We ran r2SCAN on Au2PdV (space group P2_1/m, monoclinic) and found that its mean Bader basin volume (V) is 10.8 Å³, its mean Bader basin volume (Pd) is 16.7 Å³ and its mean Bader basin volume (Au) is 18.5 Å³.
We ran r2SCAN on GeVS2 (space group P6_3/mmc, hexagonal) and found that its mean Bader basin volume (Ge) is 21.8 Å³, its mean Bader basin volume (V) is 8.9 Å³ and its mean Bader basin volume (S) is 19.7 Å³.
When LiAcHf2N4 (space group Cmcm) is calculated with r2SCAN, the mean Bader basin volume (Li) is 2.4 Å³, the mean Bader basin volume (Ac) is 20.2 Å³, the mean Bader basin volume (Hf) is 10.9 Å³ and the mean Bader basin volume (N) is 14.4 Å³.
We ran r2SCAN on WTi2MgPb4O12 (space group I4/mmm, tetragonal) and found that its mean Bader basin volume (Pb) is 18.9 Å³, its mean Bader basin volume (Mg) is 4.4 Å³, its mean Bader basin volume (Ti) is 6.8 Å³, its mean Bader basin volume (W) is 8.3 Å³ and its mean Bader basin volume (O) is 12.3 Å³.
We ran r2SCAN on Ni4YP2 (space group R-3m, rhombohedral) and found that its mean Bader basin volume (Y) is 14.5 Å³, its mean Bader basin volume (Ni) is 11.2 Å³ and its mean Bader basin volume (P) is 16.5 Å³.
When KLiHfO3 (space group Cmcm) is calculated with r2SCAN, the mean Bader basin volume (K) is 19.0 Å³, the mean Bader basin volume (Li) is 2.6 Å³, the mean Bader basin volume (Hf) is 10.3 Å³ and the mean Bader basin volume (O) is 16.1 Å³.
We ran r2SCAN on AgVZr2 (space group P4/mmm, tetragonal) and found that its mean Bader basin volume (Zr) is 18.0 Å³, its mean Bader basin volume (V) is 18.6 Å³ and its mean Bader basin volume (Ag) is 23.8 Å³.
When Zn8Pt3Sr3 (space group Immm, orthorhombic) is calculated with r2SCAN, the mean Bader basin volume (Sr) is 19.6 Å³, the mean Bader basin volume (Pt) is 26.1 Å³ and the mean Bader basin volume (Zn) is 18.9 Å³.
We ran r²SCAN+rVV10 on Bi2GaCa2 (space group Cmc2_1, orthorhombic) and found that its mean Bader basin volume (Ca) is 16.0 Å³, its mean Bader basin volume (Ga) is 23.7 Å³ and its mean Bader basin volume (Bi) is 46.5 Å³.
When Zn2Au3Ag (space group Cmmm, orthorhombic) is calculated with r2SCAN, the mean Bader basin volume (Ag) is 15.5 Å³, the mean Bader basin volume (Au) is 19.8 Å³ and the mean Bader basin volume (Zn) is 11.5 Å³.
We ran r²SCAN+rVV10 on CuCsPSe3 (space group P2_1/c, monoclinic) and found that its mean Bader basin volume (Cs) is 37.1 Å³, its mean Bader basin volume (Cu) is 15.7 Å³, its mean Bader basin volume (P) is 14.6 Å³ and its mean Bader basin volume (Se) is 33.1 Å³.
We ran r²SCAN+rVV10 on RbTlCaBr6 (space group P-31c) and found that its mean Bader basin volume (Rb) is 29.7 Å³, its mean Bader basin volume (Tl) is 19.6 Å³, its mean Bader basin volume (Ca) is 13.8 Å³ and its mean Bader basin volume (Br) is 43.0 Å³.
We ran r2SCAN on potassium metaantimonate (KSbO3) (space group Pn-3, cubic) and found that its mean Bader basin volume (K) is 19.1 Å³, its mean Bader basin volume (Sb) is 9.0 Å³ and its mean Bader basin volume (O) is 14.5 Å³.
When MoNb2Ta2Ti4 (space group P-1, triclinic) is calculated with r2SCAN, the mean Bader basin volume (Ti) is 12.4 Å³, the mean Bader basin volume (Ta) is 21.1 Å³, the mean Bader basin volume (Nb) is 20.8 Å³ and the mean Bader basin volume (Mo) is 22.1 Å³.
When C7H13IO5 (space group C2, monoclinic) is calculated with r²SCAN+rVV10, the mean Bader basin volume (C) is 7.7 Å³, the mean Bader basin volume (H) is 4.6 Å³, the mean Bader basin volume (O) is 15.6 Å³ and the mean Bader basin volume (I) is 45.5 Å³.
When Au2Mg2La3Si4 (space group Immm, orthorhombic) is calculated with r2SCAN, the mean Bader basin volume (La) is 22.8 Å³, the mean Bader basin volume (Mg) is 6.9 Å³, the mean Bader basin volume (Au) is 27.1 Å³ and the mean Bader basin volume (Si) is 28.0 Å³.
When NbAsO4 (space group Pnna, orthorhombic) is calculated with r2SCAN, the mean Bader basin volume (Nb) is 9.1 Å³, the mean Bader basin volume (As) is 16.0 Å³ and the mean Bader basin volume (O) is 13.9 Å³.
When AgAuSe (space group C2/m) is calculated with r2SCAN, the mean Bader basin volume (Ag) is 19.0 Å³, the mean Bader basin volume (Au) is 23.6 Å³ and the mean Bader basin volume (Se) is 26.6 Å³.
We ran r2SCAN on InAg6Mg8 (space group R-3, rhombohedral) and found that its mean Bader basin volume (Mg) is 8.2 Å³, its mean Bader basin volume (Ag) is 37.3 Å³ and its mean Bader basin volume (In) is 24.9 Å³.
When Mg6PdSn (space group P4/mmm) is calculated with r2SCAN, the mean Bader basin volume (Mg) is 8.7 Å³, the mean Bader basin volume (Pd) is 57.7 Å³ and the mean Bader basin volume (Sn) is 51.1 Å³.
We ran r²SCAN+rVV10 on C14H12N2O5S (space group P2_1, monoclinic) and found that its mean Bader basin volume (C) is 10.2 Å³, its mean Bader basin volume (H) is 5.9 Å³, its mean Bader basin volume (O) is 16.1 Å³, its mean Bader basin volume (N) is 10.2 Å³ and its mean Bader basin volume (S) is 5.7 Å³.
When AlY3S (space group Pnma, orthorhombic) is calculated with r²SCAN+rVV10, the mean Bader basin volume (Y) is 19.6 Å³, the mean Bader basin volume (Al) is 40.5 Å³ and the mean Bader basin volume (S) is 26.1 Å³.
We ran r2SCAN on ReCsO2Cl4 (space group P2_1/c, monoclinic) and found that its mean Bader basin volume (Cs) is 38.0 Å³, its mean Bader basin volume (Re) is 10.6 Å³, its mean Bader basin volume (O) is 18.1 Å³ and its mean Bader basin volume (Cl) is 30.7 Å³.
When Cu3Sr (space group P6_3/mmc, hexagonal) is calculated with r2SCAN, the mean Bader basin volume (Sr) is 21.2 Å³ and the mean Bader basin volume (Cu) is 19.3 Å³.
When Sn2Ga2In7 (space group C2/m, monoclinic) is calculated with r2SCAN, the mean Bader basin volume (In) is 25.9 Å³, the mean Bader basin volume (Ga) is 21.8 Å³ and the mean Bader basin volume (Sn) is 27.5 Å³.
When Ba3La2YTe6 (space group C2/m) is calculated with r²SCAN+rVV10, the mean Bader basin volume (Ba) is 29.3 Å³, the mean Bader basin volume (La) is 25.1 Å³, the mean Bader basin volume (Y) is 17.9 Å³ and the mean Bader basin volume (Te) is 47.4 Å³.
When Ti3Si (space group I-4) is calculated with r2SCAN, the mean Bader basin volume (Ti) is 13.7 Å³ and the mean Bader basin volume (Si) is 23.9 Å³.
When RhCa2B (space group R3m, rhombohedral) is calculated with r²SCAN+rVV10, the mean Bader basin volume (Ca) is 19.7 Å³, the mean Bader basin volume (Rh) is 26.7 Å³ and the mean Bader basin volume (B) is 13.3 Å³.
When magnesium germanium phosphide (MgGeP2) (space group P-4m2, tetragonal) is calculated with r2SCAN, the mean Bader basin volume (Mg) is 6.6 Å³, the mean Bader basin volume (Ge) is 17.2 Å³ and the mean Bader basin volume (P) is 32.0 Å³.
We ran r²SCAN+U on PuCuAcO6 (space group C2, monoclinic) and found that its mean Bader basin volume (Cu) is 9.5 Å³, its mean Bader basin volume (Ac) is 22.8 Å³, its mean Bader basin volume (Pu) is 12.9 Å³ and its mean Bader basin volume (O) is 15.0 Å³.
When V3Ni6Al (space group P21/m) is calculated with r2SCAN, the mean Bader basin volume (V) is 9.9 Å³, the mean Bader basin volume (Ni) is 13.1 Å³ and the mean Bader basin volume (Al) is 5.7 Å³.
We ran r²SCAN+rVV10 on Rb2SrUS4 (space group P2/m) and found that its mean Bader basin volume (Rb) is 28.4 Å³, its mean Bader basin volume (Sr) is 18.7 Å³, its mean Bader basin volume (U) is 20.4 Å³ and its mean Bader basin volume (S) is 34.5 Å³.